Computed values

Task: estimate the DFT (r2SCAN) result for calcium stannate (CaSnO3) (Pnma, no. 62).
Answer: calculated least direct gap 3.36 eV

Task: estimate the DFT (r2SCAN) result for RuCs2O2F4 (C2/m, no. 12).
Answer: calculated least direct gap 1.42 eV

Task: estimate the hybrid DFT (HSE06) result for NaGa(NH2)4 (P21/c).
Answer: calculated least direct gap 4.52 eV and calculated band gap with spin-orbit coupling 4.50 eV

Task: estimate the hybrid DFT (HSE06) result for AgK2ClF6 (P-1, no. 2).
Answer: calculated least direct gap 2.62 eV and calculated band gap with spin-orbit coupling 2.54 eV

Task: estimate the hybrid DFT (HSE06) result for CaAgPdF6 (calcium silver palladium fluoride) (C2/c, no. 15).
Answer: calculated least direct gap 1.83 eV

Q: What does hybrid DFT (HSE06) give for RbNa3Cu2As2 (Pm)?
A: The calculated least direct gap is 1.43 eV and the calculated band gap with spin-orbit coupling is 1.05 eV.

Task: estimate the hybrid DFT (HSE06) result for MgPtTeO6 (P-31c).
Answer: calculated least direct gap 4.04 eV, calculated band gap with spin-orbit coupling 3.97 eV and calculated least direct gap with spin-orbit coupling 4.05 eV

Q: What does hybrid DFT (HSE06) give for C24H32N10NiO10 (P-1, no. 2)?
A: The calculated least direct gap is 3.48 eV.